Simulation summary

Q: What does DFT-r2SCAN give for cubic Cu6CmO8Cl (Fm-3m)?
A: The formation energy with spin-orbit coupling is -1.219 eV/atom and the states at Fermi level with spin-orbit coupling is 0.13 per eV per atom.